DFT results

| Crystal | Space group | Functional | ε1 at 633 nm | Imaginary part of the relative permittivity at 633 nm |
|---|---|---|---|---|
| Ca₂Pd₄ZnSi₃ (calcium palladium zinc silicide) | P4̄m2, #115 | r2SCAN | -11 | 12 |
| PPd₆SiSr₂ | R3̄m, #166 | r2SCAN | 2.8 | 15 |